ordered Hg0.5Cd0.5S [Pmn21, no. 31], sulfur-on-mercury antisite
functional: DD-RSH-CAM
remark: further charges may be stable
ε(+3/+2) − Ev: 0.32 eV
Ec − ε(+3/+2): 1.28 eV
ε(+2/+1) − Ev: 0.41 eV
Ec − ε(+2/+1): 1.19 eV
ε(+1/0) − Ev: 0.88 eV
Ec − ε(+1/0): 0.72 eV

Ca2Ac3NpN6 [P-1]
functional: DFT-r2SCAN
atomic volume: 18.0 Å3/atom

SrCuGe3 [I4mm]
functional: DFT-PBEsol
lowest q = 0 optical phonon frequency ν_opt (minus sign if imaginary): 95.30 1/cm

Pt2RhAl [P4/mmm]
functional: DFT-HSE06
lowest q = 0 optical phonon frequency ν_opt (minus sign if imaginary): 96.97 1/cm

Pd4PtBi2 [C2/m, no. 12]
functional: DFT-r2SCAN
bulk elastic modulus: 128 GPa

Sr2ScPO6 [Fm-3m, no. 225]
functional: DFT-PBEsol
lowest q = 0 optical phonon frequency ν_opt (minus sign if imaginary): 124.2 1/cm
average ε∞: 4.379
orientationally averaged refractive index in the long-wavelength limit: 2.092
Δn (ne − no): 0.000

Rb3CaV2F9 [P-3m1]
functional: r²SCAN+U
theoretical smallest valence-to-conduction band separation at the same k-point: 3.01 eV

K5SbO4Br2 [Amm2]
functional: r²SCAN+rVV10
theoretical lowest direct bandgap including spin-orbit interaction: 2.93 eV

ordered Ga0.625Al0.375P0.75As0.25 [Cm, no. 8]
functional: PET-OMat-S (machine-learned potential)
lowest q = 0 optical phonon frequency ν_opt (minus sign if imaginary): 64.52 1/cm

P42/mnm IrO2(100) on Fd-3m ZnAl2O4(110)
functional: r²SCAN+rVV10
remark: this method failed a lab check: work of separation
work of separation: 2.55 J/m²

fluorite-type strontium chloride
functional: r²SCANh
highest Γ-point phonon frequency including LO-TO splitting: 228 1/cm
longitudinal-optical (LO) phonon frequency at the Brillouin zone center: 228 1/cm
expt.: zone-centre LO phonon 243 cm⁻¹ (fluorite)

MgV2N3 [P63/mcm, no. 193]
functional: DFT-r2SCAN
density: 5.33 g/cm³
energy relative to competing phases: 39 meV/atom
cohesive energy per atom: 5.46 eV per atom
DOS at EF: 0.18 per eV per atom

NiF2(100) [P42/mnm] grown on SrTiO3(110) [Pm-3m]
functional: r²SCAN+rVV10 with HSE06 band edges
valence band step from the substrate to the film: -0.50 eV
conduction band step from the substrate to the film: 2.15 eV

SrLa2WO7 [P21/c, no. 14], neutral strontium vacancy defect, strontium chemical potential at its upper limit
functional: DFT-r2SCAN
defect formation enthalpy ΔHf: 8.45 eV

NH4Zn(HPO4)(H2PO4) [P21/c, no. 14]
functional: r²SCAN+rVV10
hull distance: 3 meV/atom
cohesive energy per atom: 4.32 eV per atom
density: 2.51 g/cm³

La2H2ICl3 [P3m1, no. 156]
functional: r²SCAN+rVV10
electron effective mass: 4.80 mₑ

zincblende gallium arsenide, complex formed by a silicon atom occupying a gallium lattice site and a beryllium atom occupying a gallium lattice site
functional: DFT-HSE06
net magnetic moment of the defect with charge 0: 0 μB

GdNi4B [P6/mmm, no. 191]
functional: DFT-r2SCAN
ε2^inter(3 eV): 11
ε2^inter(5 eV): 7.1

C10H15N3O8 [P1, no. 1]
functional: r²SCAN+rVV10
N 2p orbital occupancy per atom: 3.7
VBM-referenced center of mass of the occupied N 2p partial DOS: -6.48 eV

Gd3MgHO5 [Cmc21, no. 36]
functional: r²SCAN+U ΔSCF, scaled to measurement
estimated E_abs (Ce³⁺, lowest 4f→5d): 2.67 eV

Ti3Sn7O20 [Cmmm, no. 65], titanium vacancy defect, 2a position (0, 0, 0), optimal growth conditions for forming this defect
functional: r²SCAN with HSE06 band edges
formation energy (charge 0, Fermi level at VBM): 8.55 eV
formation energy (charge -1, Fermi level at VBM): 10.20 eV
formation energy (charge -3, Fermi level at VBM): 13.46 eV

AgGa2 [I4/mcm, no. 140]
functional: DFT-r2SCAN
CIELAB lightness: 92
a* coordinate in CIELAB color space: -1
color parameter b*: 0.00
C* value in CIELAB color space: 1

InNi8CuSn2 [P3m1]
functional: DFT-HSE06
theoretical bandgap energy: 0.00 eV

AgRuO3(0001) [R-3, no. 148], top layer Ag, then 3 O, from the bulk band edges
functional: DFT-HSE06
surface electron affinity (EA): 4.05 eV